PET-MAD, harmonic, on a structure that the potential relaxed and DFT didn't gives Ca3Zn2O5 [Pbam] a first phononic band gap edge ratio from a machine-learned interatomic potential (upper/lower, 1 when there is no gap) of 1.08, a MLIP zero-point energy E_ZPE of 54.7 meV/atom and a vibrational contribution to the entropy at T = 298 K (ML potential) of 222 J/(mol K).